{"formula": "La2MgIr2", "sg": "Immm", "xc": "r2SCAN", "elastic modulus c44 [GPa]": 13.2, "elastic modulus c55 [GPa]": 16.6, "elastic modulus c66 [GPa]": 7.1}
{"formula": "cubic Cs4(O2)6Br", "sg": "Im-3", "xc": "r2SCAN", "hull distance [meV atom⁻¹]": 45, "E_coh [eV/atom]": 2.96, "crystal density [g/cm3]": 3.44}
{"formula": "tetragonal Ce5Si3", "sg": "I4/mcm", "xc": "r2SCAN", "total magnetic moment per atom [μ_B/atom]": 0.9}
{"formula": "C10H12I2N2", "sg": "P-1", "xc": "r2SCAN+rVV10 shifted to the HSE06 gap", "photon energy at which the direct absorption coefficient reaches 1 μm⁻¹ [eV]": 3.40, "calculated offset of the absorption onset above the band gap [eV]": 0.11, "photon energy at which the direct absorption coefficient reaches 10 μm⁻¹ [eV]": 3.87, "α at 589 nm (direct transitions only) [per μm]": 0.00, "maximum theoretical PV efficiency for a 0.5-micrometer-thick absorber (direct absorption only) [%]": 1.6}
{"formula": "ordered crystalline InGaZnO4", "case": "neutral O vacancy (on the site with bonds of Ga 1.89, Ga 1.89, Zn 2.00, Zn 2.34 Å), q=0", "xc": "RPA+ on r2SCAN's orbitals", "remark": "this method missed its lab check", "formation energy relative to ½ O2(g) [eV]": 4.87}
{"formula": "orthorhombic SnTe2", "sg": "Pbca", "xc": "r2SCAN+rVV10", "ρ × λ (worst axis) [×10⁻¹⁶ Ω m²]": 121}
{"formula": "rhombohedral La2MgTiO6", "sg": "R-3", "xc": "r2SCAN shifted to the HSE06 gap", "refractive index in the long-wavelength limit": 2.12, "high-frequency dielectric constant": 4.48, "589 nm refractive index": 2.17, "Δn (long-wavelength limit)": 0.055, "Δn(589 nm)": 0.057, "Abbe number V_d": 33}
{"formula": "triclinic Ac2BiIrO8", "sg": "P-1", "xc": "r2SCAN", "Curie–Weiss temperature [K]": -29}
{"formula": "film of Rh (111) (Fm-3m) on SrMg2N2 (0001) (P-3m1)", "xc": "r2SCAN+rVV10", "remark": "this method failed a lab check: work of separation", "interfacial work of separation [J/m^2]": 1.71}
{"formula": "Tl3OsCl7", "sg": "Cm", "xc": "r2SCAN+rVV10", "hull distance [meV atom⁻¹]": 86, "E_coh [eV/atom]": 3.22, "crystal density [g/cm3]": 5.56, "formation energy with SOC [eV/atom]": -0.920}
{"formula": "hexagonal Co6Si2B", "sg": "P-62m", "case": "(10-10) surface, top layer Co, then Si", "xc": "r2SCAN", "direction-averaged surface stress (tensile positive) [N/m]": 2.9}
{"formula": "trigonal Ba2FeTiO6", "sg": "P3m1", "xc": "r2SCAN+U", "Fe–O nearest-neighbor distance [angstrom]": 1.89, "Ti–O nearest-neighbor distance [angstrom]": 1.90, "Ba–O nearest-neighbor distance [angstrom]": 2.81}
{"formula": "orthorhombic Ta3Ru5", "sg": "Pbam", "xc": "r2SCAN", "mean atoms-in-molecules (AIM) basin volume for Ta [Å3]": 12.6, "mean atoms-in-molecules (AIM) basin volume for Ru [Å3]": 16.8}
{"formula": "tetragonal TiTa", "sg": "P4/mmm", "xc": "r2SCAN", "ω_p [eV]": 4.24, "rms Fermi velocity ⟨v_F²⟩^(1/2) [×10⁵ m/s]": 2.89, "figure of merit ρ_0λ [×10⁻¹⁶ Ω m²]": 8.86, "minimum plasma frequency [eV]": 3.56, "max. plasma freq. [eV]": 4.55, "ρλ product along the best axis [×10⁻¹⁶ Ω m²]": 7.64}
{"formula": "tetragonal Mg2Ga4Ge", "sg": "I4/mmm", "xc": "r2SCAN", "reflectivity at 450 nm [%]": 70, "reflectivity at 550 nm [%]": 68, "reflectivity at 633 nm [%]": 68, "reflectivity at 650 nm [%]": 68}
{"formula": "Pt4Zn3Ga", "sg": "I4/mmm", "xc": "r2SCAN", "calculated bandgap [eV]": 0.0}
{"formula": "tetragonal Hf2RhZn", "sg": "P4/mmm", "case": "(1 1 0) surface, 7.0 Å film", "xc": "HSE06", "DOS near E_F (about ±0.2 eV) [states/eV per atom]": 0.380}
{"formula": "rhombohedral ZrTaC", "sg": "R3m", "case": "on the lattice of TiTaC", "xc": "r2SCAN", "frequency of the lowest Γ-point optical mode (negative values denote imaginary frequencies) [cm-1]": 177.9}
{"formula": "monoclinic Ca5Sn2N6", "sg": "C2/m", "xc": "r2SCAN", "bulk-to-shear modulus ratio": 2.01, "speed of sound (longitudinal) [km/s]": 5.78, "transverse wave speed c_T [km/s]": 3.16, "mean sound velocity v_m [km/s]": 3.53, "T_D [K]": 412, "minimum lattice thermal conductivity κ_min [W m-1 K-1]": 1.0}
{"formula": "monoclinic La4Rh2Pd5", "sg": "P2/m", "xc": "r2SCAN", "CIELAB lightness": 75, "CIELAB a*": 0.00, "CIE b*": 1, "C*_ab": 1}
{"formula": "β-Cd(OH)2", "xc": "r2SCAN+rVV10", "ab-plane effective electron mass [m0]": 0.30, "m_e* along c [m0]": 0.46}
{"formula": "SrGa5", "sg": "P6/mmm", "case": "(11-20) surface, 4.6 Å film", "xc": "r2SCAN+SOC", "calculated bandgap [eV]": 0.0}
{"formula": "rhombohedral ordered Hg0.6Zn0.4S", "sg": "R3m", "xc": "PET-MAD-S 1.6 (machine-learned potential)", "incompressibility [GPa]": 61}
{"formula": "triclinic RbCON4H", "sg": "P-1", "xc": "r2SCAN", "elastic modulus c44 [GPa]": 3.3, "elastic modulus c55 [GPa]": 3.8, "elastic modulus c66 [GPa]": 13.5, "elastic modulus c14 [GPa]": -1.4, "elastic modulus c15 [GPa]": -1.9, "elastic modulus c16 [GPa]": 1.9}
{"formula": "orthorhombic KAuS5", "sg": "Ibam", "case": "O substitutional on S, site 16k at 0.2 0.36 0.15, in the growth that favours it most", "xc": "r2SCAN with HSE06 band edges", "energy of formation for net charge 0 with the electron chemical potential at the VBM [eV]": 1.61, "energy of formation for net charge -1 with the electron chemical potential at the VBM [eV]": 4.48, "energy of formation for net charge -2 with the electron chemical potential at the VBM [eV]": 6.95}
{"formula": "triclinic TlGaSi7Te12", "sg": "P1", "case": "temperature: 300", "xc": "r2SCAN", "κ_L along c at 300 K (r2SCAN-BTE) [W m-1 K-1]": 0.33}
{"formula": "glassy Si0.85Y0.09Al0.06OxNy (N/(N+O) = 0.37)", "xc": "r2SCAN+rVV10", "remark": "a learned potential made the glass; this method failed its lab check; its conductivities tend to be low", "κ_AF at 300 K [W m-1 K-1]": 0.997, "thermal diffusivity coefficient at 300 K [mm²/s]": 0.518}
{"formula": "Hg2Zn2SeTe3", "sg": "P-4m2", "xc": "r2SCAN", "V/N [Å^3/atom]": 30}
{"formula": "monoclinic Mg4Ni2Ga3", "sg": "C2/m", "xc": "r2SCAN", "elastic shear modulus [GPa]": 40.5, "Young modulus [GPa]": 103, "Poisson's coefficient ν": 0.27, "crystal density [g/cm3]": 4.72, "bulk modulus [GPa]": 70.8, "universal anisotropy index A^U": 1.1}
{"formula": "film of Ti5Se4 (110) (I4/m) on Y2C3 (110) (I-43d)", "xc": "r2SCAN+rVV10", "interfacial work of separation [J/m^2]": 1.37, "shortest interfacial contact distance [angstrom]": 1.97, "contact potential difference [eV]": 0.59}
{"formula": "monoclinic Sc2Pd2Ga3", "sg": "C2/m", "xc": "r2SCAN", "d_NN(Ga–Ga) [angstrom]": 2.54, "Pd–Ga nearest-neighbor distance [angstrom]": 2.54, "Sc–Pd nearest-neighbor distance [angstrom]": 2.81}
{"formula": "orthorhombic BiCuSF2", "sg": "Cmcm", "case": "conduction electrons", "xc": "HSE06 + spin-orbit coupling", "Seebeck coefficient at 600 K and a carrier concentration of 1e+18 cm⁻³ [uV/K]": -540, "Seebeck coefficient at 600 K and a carrier concentration of 1e+19 cm⁻³ [uV/K]": -344, "Seebeck coefficient at 600 K and a carrier concentration of 1e+20 cm⁻³ [uV/K]": -167, "Seebeck coefficient at 600 K and a carrier concentration of 1e+21 cm⁻³ [uV/K]": -70}